{"compound": "zinc-blende BeTe", "method": "SevenNet-l3i5+D3(BJ) (machine-learned potential)", "volume of the unit cell (Z = 4) [Å³]": 174.0}
{"compound": "Ti₆HfAl", "space_group": "#187", "method": "r2SCAN", "volume of the unit cell (Z = 1) [Å³]": 141.7, "volume per atom [Å³]": 17.71}
{"compound": "HgPbBi2", "space_group": "P3m1", "method": "PET-MAD-S 1.6 (machine-learned potential)", "volume of the unit cell (4 atoms) [Å³]": 159.8, "volume per atom [Å³]": 39.95}
{"compound": "Cd₈Te₇Se", "space_group": "#216", "method": "r²SCAN+rVV10", "volume of the unit cell (64 atoms) [Å³]": 2163}
{"compound": "Hg₅Te₂Br₁₂", "space_group": "#1", "method": "r²SCAN+rVV10", "volume of the unit cell [Å³]": 628.5, "number of formula units Z": 1}
{"compound": "A-type Eu₂O₃", "space_group": "#164", "method": "r2SCAN", "volume of the unit cell [Å³]": 71.78, "number of formula units Z": 1}
{"compound": "Cu2HgRuSe4", "space_group": "P21", "method": "r²SCAN+rVV10", "volume of the unit cell (80 atoms) [Å³]": 1558, "volume per atom [Å³]": 19.48}
{"compound": "SmAsTe", "space_group": "#62", "method": "r²SCAN+rVV10", "volume of the unit cell (12 atoms) [Å³]": 313.4}
{"compound": "Cd₂SeTe", "space_group": "#123", "method": "MACE-MPA-0 (machine-learned potential)", "volume of the unit cell [Å³]": 105.7, "number of formula units Z": 1}
{"compound": "Na2Zn2S3", "space_group": "P21/c", "method": "r²SCAN+rVV10", "volume of the unit cell [Å³]": 293.6, "number of atoms in the cell": 14}
{"compound": "Cs₂AgF₆", "space_group": "#139", "method": "r2SCAN", "volume of the unit cell (Z = 2) [Å³]": 371.2, "volume per atom [Å³]": 20.62}
{"compound": "Tl₂Ag₂PdO₆", "space_group": "#12", "method": "r2SCAN", "volume of the unit cell [Å³]": 346.3, "number of formula units Z": 2}